Calculated properties

La8As5S3 (R-3m) | GGA-PBEsol | unit-cell volume (hexagonal axes) 1298 Å³ | number of atoms in the cell 48